Computed values

We ran DFT-r2SCAN on TaSbO4 in Pnna and found that its energy to create one oxygen vacancy on a crystal facet is 3.99 eV.
When V2SiO5 in No. 141 is calculated with DFT-r2SCAN, the energy to create one oxygen vacancy on a crystal facet is 4.92 eV.